Calculated properties

Task: estimate the r²SCAN result for ordered YSe<sub>0.5</sub>S<sub>0.5</sub> (space group R-3m, no. 166).
Answer: ρλ along the worst axis 40.5 ×10⁻¹⁶ Ω m²

Q: What does HSE06 give for ZrCuPdAl (space group F-43m, no. 216) (remark: doubtful: it includes the strain energy of another functional's geometry)?
A: The E<sub>f</sub> is -0.7 eV per atom.

Task: estimate the r²SCAN result for U<sub>3</sub>Si<sub>2</sub>C<sub>2</sub> (space group I4/mmm, no. 139).
Answer: U 6d projected DOS at the Fermi level (states/eV per U atom) 0.19, U 5f projected DOS at the Fermi level (states/eV per U atom) 0.97, Si 3p projected DOS at the Fermi level (states/eV per Si atom) 0.089 and C 2p projected DOS at the Fermi level (states/eV per C atom) 0.051

Q: What does r²SCAN give for MgAs<sub>2</sub> (space group I4<sub>1</sub>22, no. 98)?
A: The largest thickness-shear coupling k² is 0.0 %, the largest effective e<sub>31</sub> of a substrate-clamped film is 0.06 C/m2 and the (e<sub>31</sub>,f²/ε)_max is 0.03 GPa.

Task: estimate the r²SCAN result for Na<sub>2</sub>MnSnBr<sub>6</sub> (space group R3, no. 146).
Answer: min. optical phonon freq. at Γ (imag. as negative) 50.73 cm⁻¹

Task: estimate the PBEsol+DMFT at 600 K with a fixed double counting, paramagnetic result for NbCr<sub>4</sub>C<sub>3</sub> (space group R-3m, no. 166) (double counting: fixed, bands: pbesol, kelvin: 600).
Answer: DMFT gap in the paramagnetic phase 0.0 eV, effective mass enhancement from dynamical mean-field theory 1.74, DMFT-calculated electronic heat capacity coefficient per f.u. 28.9 mJ/(mol K²), DMFT long-time local moment along one axis in the paramagnetic state, maximum over sites 0.74 μB and largest equal-time local moment along one axis in DMFT 2.19 μB

Q: What does WC give for MoP<sub>2</sub> (space group C2/m, no. 12)?
A: The E<sub>f</sub> is -0.6 eV per atom.

Q: What does r2SCAN + spin-orbit coupling give for conduction electrons in YCuMgSe<sub>3</sub> (space group P2<sub>1</sub>/m, no. 11) (remark: The undoped crystal's own electrons and holes change the coefficient by 10 μV/K or more up to 10¹⁸ per cm³ at 900 K, and the second set's often at heavier doping and lower temperature too. Those values hang on the gap, and on giving electrons and holes the same relaxation time. r2SCAN usually makes a gap too narrow)?
A: The peak τ-scaled power factor σS²/τ at 300 K is 3.4 ×10¹⁰ W/(m K² s), the peak τ-scaled power factor σS²/τ at 600 K is 9.1 ×10¹⁰ W/(m K² s) and the peak τ-scaled power factor σS²/τ at 900 K is 17 ×10¹⁰ W/(m K² s).

Q: What does r²SCAN give for Zn<sub>3</sub>ScGaO<sub>6</sub> (space group R3m, no. 160)?
A: The vibrational free energy at 50 K is 64 meV atom⁻¹, the vibrational free energy at 100 K is 63 meV atom⁻¹, the vibrational free energy at 200 K is 54 meV atom⁻¹, the vibrational free energy at 298 K is 38 meV atom⁻¹, the vibrational free energy at 600 K is -49 meV atom⁻¹ and the vibrational free energy at 1000 K is -219 meV atom⁻¹.

Q: What does r2SCAN+rVV10 give for K<sub>4</sub>U<sub>3</sub>TiS<sub>8</sub> (space group R-3m, no. 166)?
A: The E<sub>f</sub> is -1.7 eV per atom.

Q: What does HSE06 give for KNaLiNiO<sub>2</sub> (space group I-4m2, no. 119)?
A: The maximum local spin moment is 0.795 μB.

Task: estimate the r2SCAN+rVV10 result for KHgBrF<sub>2</sub> (space group P2<sub>1</sub>/m, no. 11).
Answer: calculated lowest direct energy gap with spin–orbit effects 2.70 eV

Task: estimate the r2SCAN+rVV10 result for WSeS (space group P-3m1, no. 164).
Answer: sum of the 0 K compliance matrix elements S<sub>11</sub> and S<sub>12</sub> 3.68 1/TPa, 0 K compliance matrix element S<sub>13</sub> -0.79 1/TPa and 0 K compliance matrix element S<sub>33</sub> 21.4 1/TPa

Q: What does r²SCAN give for Sr<sub>3</sub>MgPt<sub>3</sub> (space group Cmcm, no. 63)?
A: The avg. Im ε<sub>inter</sub> for λ from 800 to 2500 nm is 27.

Task: estimate the r2SCAN+rVV10 result for ordered Ba<sub>0.5</sub>Sr<sub>0.5</sub>Te<sub>2</sub> (space group P4/nbm, no. 125) (at 300 K).
Answer: frequency at 50% cumulative lattice thermal conductivity for 100 nm grains 43 cm⁻¹ and frequency at 90% cumulative lattice thermal conductivity for 100 nm grains 83 cm⁻¹

Q: What does r2SCAN+rVV10 with HSE06 band edges give for P4/mmm FePt(100) on P63/mmc CuAlO2(10-10) (remark: this method failed a lab check: a barrier's change between two metals on one substrate)?
A: The electron injection barrier is 1.72 eV and the hole injection barrier is 1.78 eV.

Q: What does r²SCAN give for V<sub>2</sub>Pd<sub>3</sub>Au<sub>2</sub> (space group P-1, no. 2)?
A: The largest on-site spin moment (sphere-integrated) is 1.73 μB.

Task: estimate the r2SCAN+rVV10 result for Sr<sub>2</sub>GaGeP (space group P2<sub>1</sub>/m, no. 11).
Answer: volume per atom 28 Å^3/atom

Task: estimate the HSE06 result for Sn<sub>3</sub>Se<sub>4</sub> (space group Pbam, no. 55).
Answer: calculated direct gap E<sub>g</sub>^dir 0.56 eV and calculated electronic band gap E<sub>g</sub> with SOC included 0.46 eV

Q: What does r²SCAN give for a neutral bismuth monovacancy in Ca<sub>8</sub>Ag<sub>2</sub>Bi (space group C2/m, no. 12) (Bi-rich) (remark: Another defect let the crystal relax to a form that is 14 meV per atom lower, so the crystal is unstable at 0 K, and these numbers are for the undistorted form)?
A: The formation energy before relaxation is 3.03 eV and the variation of the total magnetic moment is 0.0 μB.

Q: What does r2SCAN+U give for CuIrAsO<sub>6</sub> (space group C2/c, no. 15)?
A: The calculated band gap is 0.3 eV.

Q: What does r²SCAN give for GaRhTaO<sub>6</sub> (space group P4<sub>2</sub>nm, no. 102)?
A: The E<sub>hull</sub> is 79 meV atom⁻¹, the crystal binding energy relative to isolated atoms is 5.73 eV per atom, the mass density is 7.72 g cm⁻³ and the DFT+SOC formation energy is -2.032 eV per atom.

Q: What does GW (G₀W₀@r2SCAN) give for ordered Mg<sub>0.2</sub>Zn<sub>0.8</sub>S<sub>0.2</sub>Se<sub>0.8</sub> (space group R3m, no. 160) (+1.5% biaxial strain in the (10-10) plane)?
A: The calculated minimum direct band gap is 2.669 eV.

Task: estimate the r2SCAN+rVV10 result for Fm-3m Ir(111) on C2/c Pd5B2(201).
Answer: work of interfacial separation 3.83 J/m2, shortest interatomic distance across the interface 2.10 Å and ΔΦ (Ir relative to Pd<sub>5</sub>B<sub>2</sub>) 0.75 eV

Q: What does r²SCAN give for Ca<sub>3</sub>Au<sub>4</sub>P<sub>2</sub> (space group C2/m, no. 12)?
A: The avg. Im ε<sub>inter</sub> for λ from 800 to 2500 nm is 4.3.

Task: estimate the r2SCAN+rVV10 with HSE06 band edges result for O on Te's site in Ba2OTe (space group P4/nmm).
Answer: PL FWHM (300 K, electron capture, initial charge +1) 0.44 eV

Task: estimate the r²SCAN result for Sr<sub>4</sub>TiNb<sub>3</sub>O<sub>12</sub> (space group Im-3m, no. 229).
Answer: G 98 GPa and Young's modulus 250 GPa

Q: What does r²SCAN give for MgAg<sub>5</sub>Ga<sub>6</sub> (space group C2/m, no. 12)?
A: The Ag 4d projected DOS at the Fermi level (states/eV per Ag atom) is 0.058, the Ga 4s projected DOS at the Fermi level (states/eV per Ga atom) is 0.090 and the Ga 4p projected DOS at the Fermi level (states/eV per Ga atom) is 0.35.

Q: What does r²SCAN give for BaIrZn<sub>2</sub> (space group Cmcm, no. 63)?
A: The Ba-site V<sub>zz</sub> is -12.7 ×10²¹ V/m², the Ba-site field-gradient asymmetry parameter is 0.73, the modulus of the barium nuclear quadrupole coupling e²Qq/h is 72.6 MHz, the position of the highest-frequency peak in the barium NQR spectrum is 39.4 MHz, the Zn-site V<sub>zz</sub> is 8.25 ×10²¹ V/m² and the Zn-site field-gradient asymmetry parameter is 0.09.

Q: What does r2SCAN+rVV10 give for Tl<sub>2</sub>BaCeSe<sub>4</sub> (space group P2/m, no. 10)?
A: The occupation n_6s per Tl atom is 1.9, the Tl 6s-band center vs. VBM (occupied states) is -4.64 eV, the occupation n_6p per Tl atom is 1.0, the occupation n_5p per Ba atom is 6.0, the Ba 5p-band center vs. VBM (occupied states) is -12.58 eV and the occupation n_5d per Ce atom is 2.1.

Task: estimate the r²SCAN result for Ca<sub>2</sub>AgGe<sub>3</sub> (space group Fmmm, no. 69).
Answer: ρλ along the worst axis 101 ×10⁻¹⁶ Ω m²

Q: What does HSE06 give for A15 Cr<sub>3</sub>Ge (-4.5% biaxial strain in the (111) plane, other dimensions held)?
A: The min. optical phonon freq. at Γ (imag. as negative) is 184.5 cm⁻¹.